DFT results

| Crystal | Space group | Case | Method | Remark | Formation energy ΔEf with the Fermi level at the center of the bandgap [eV] |
|---|---|---|---|---|---|
| MgO6Pd2Pt | No. 65 | Sm replacing Pd, in equilibrium with the phases into which the crystal would decompose | r²SCAN with HSE06 band edges | - | 2.08 |
| Mg₂GeSiN₄ | Pmn2₁, No. 31 | point defect Hᵢ, in the growth environment that most promotes this defect | r²SCAN with HSE06 band edges | - | 1.39 |
| H-type La₂Si₂O₇ | - | point defect Oᵢ, in the growth environment that most promotes this defect | r²SCAN with HSE06 band edges | - | 0.34 |
| SrVO₂(SeO₃)F | Pbca, No. 61 | point defect Cl_{O}, 8c site (0.13, 0.61, 0.39), most favorable growth conditions for this defect | r²SCAN with HSE06 band edges | - | 1.38 |
| NaCuZrS₃ | Cmcm, No. 63 | point defect Al_{Zr}, in the growth environment that most promotes this defect | r²SCAN with HSE06 band edges | - | 1.00 |
| La₄Zr₃O₁₂ | P1, No. 1 | point defect Zrᵢ, in the growth environment that most promotes this defect | r²SCAN with HSE06 band edges | - | -1.88 |
| AgGeSbO5 | C2/c | interstitial H, in the growth that favours it most | r²SCAN with HSE06 band edges | further charges may be stable | 0.44 |
| Ca₅Si₂N₆ | C2/m, No. 12 | point defect S_{N}, 4i, frac. coords. 0.36 0 0.07, growth conditions minimizing the defect's E_form | r²SCAN with HSE06 band edges | - | 2.00 |